First-principles data

## κ-alumina(102) surface
r2SCAN meta-GGA results
γ_surf: 1.84 J/m^2
expt.: Al2O3 (phase not stated): mean surface energy = 0.905 J/m² (face)

## A15 Mo3Pt(110) surface in Pm-3n, no. 223
r2SCAN meta-GGA results
γ_surf: 2.98 J/m^2

## CsMnBiCl6(11-20) surface in P312, no. 149, 6.8 Å thick film
HSE06 hybrid DFT results
γ_surf: 0.09 J/m^2

## NaSc2S3(10-10) surface in P6_3/mmc, no. 194
r2SCAN meta-GGA results
γ_surf: 0.63 J/m^2

## Si12C13P(321) surface in I-4, no. 82
r2SCAN meta-GGA results
γ_surf: 3.53 J/m^2

## Mg3CdSe4(110) surface in P-43m, no. 215
r2SCAN meta-GGA results
γ_surf: 0.50 J/m^2

## Fr4RbBr5(001) surface in Immm, no. 71, 12.8 Å thick film
optPBE-vdW results
remark: doubtful: it includes the strain energy of another functional's geometry
γ_surf: 0.26 J/m^2

## half-Heusler LiMgSb(111) surface in F-43m, no. 216
r2SCAN meta-GGA results
remark: perhaps lowered by a distortion
γ_surf: 0.02 J/m^2

## Ca2Bi(110) surface in I4/mmm, no. 139
r²SCAN+rVV10 results
γ_surf: 0.69 J/m^2

## TiVO3 in P21/m, (100) surface, 9.1 Å film
r2SCAN meta-GGA results
remark: doubtful: the cells may be in different spin or electronic states, so their differences needn't come from the stated change
γ_surf: 1.20 J/m^2

## Ti2GaC MAX phase in P63/mmc, (11-20) surface, 7.6 Å film
r²SCAN+SOC results
remark: doubtful: it includes the strain energy of another functional's geometry
γ_surf: 2.52 J/m^2

## BaGaAlS4 in P4/nbm, (310) surface
r²SCAN+rVV10 results
γ_surf: 0.53 J/m^2

## NiSnF4(001) surface in P-1, no. 2
r²SCAN+U results
γ_surf: 0.17 J/m^2

## BaSrPtSi(11-20) surface in R3m, no. 160, 10.7 Å thick film
DFT (PBEsol) results
γ_surf: 0.67 J/m^2

## cristobalite-type BPO4 in I-4, (100) surface
r2SCAN meta-GGA results
γ_surf: 0.81 J/m^2

## Ga4Ge3O12(20-1) surface in C2/m, no. 12
r2SCAN meta-GGA results
γ_surf: 0.96 J/m^2

## HfIrAs(100) surface in Pnma, no. 62
r2SCAN meta-GGA results
γ_surf: 1.42 J/m^2

## Mg5Sc2O8 in I4/mmm, (111) surface
r2SCAN meta-GGA results
γ_surf: 1.57 J/m^2

## Nb5S2(110) surface in I4/mmm, no. 139, 7.1 Å thick film
r2SCAN meta-GGA results
γ_surf: 1.61 J/m^2

## RhAuIn4(101) surface in P4/mmm, no. 123, top layer In, then In and RhAu
r2SCAN meta-GGA results
γ_surf: 0.80 J/m^2

## Pt5Au(110) surface in P4/mmm, no. 123, 9.9 Å thick film
TM results
remark: doubtful: it includes the strain energy of another functional's geometry
γ_surf: 2.27 J/m^2

## Li3AgSe2(120) surface in Ibam, no. 72
r2SCAN meta-GGA results
γ_surf: 0.46 J/m^2

## AgZn2InS4(102) surface in I-42m, no. 121
r2SCAN meta-GGA results
γ_surf: 0.49 J/m^2

## Mg3Zr2(0001) surface in R-3m, no. 166, 12.9 Å thick film
r2SCAN meta-GGA results
γ_surf: 2.10 J/m^2

## Sc4BS3(01-15) surface in R-3m, no. 166
DFT-LDA results
γ_surf: 0.79 J/m^2

## Ti5Te(100) surface in C2/m, no. 12
DFT (PBEsol) results
γ_surf: 1.52 J/m^2

## CuBeGaSe3(13-3) surface in Cc, no. 9
r²SCAN+rVV10 results
γ_surf: 0.60 J/m^2

## HfZn2Al(101) surface in P4/mmm, no. 123
r2SCAN meta-GGA results
γ_surf: 1.98 J/m^2

## HfZr2Rh2NiAl3(010) surface in Amm2, no. 38, 12.1 Å thick film
r²SCAN+rVV10 results
γ_surf: 2.40 J/m^2

## low-temperature clinopyroxene LiCrSi2O6(010) surface, top layer half a plane of Li2O4, then CrSi2O2, O, O, O, O, CrSi2O2 and Li2O4
r²SCAN+U results
γ_surf: 1.70 J/m^2

## yttrium oxytelluride(001) surface in I4/mmm, no. 139
r2SCAN meta-GGA results
γ_surf: 0.70 J/m^2

## CaNi2Ga2(100) surface in P4/nmm, no. 129, 4.1 Å thick film
r2SCAN meta-GGA results
γ_surf: 1.08 J/m^2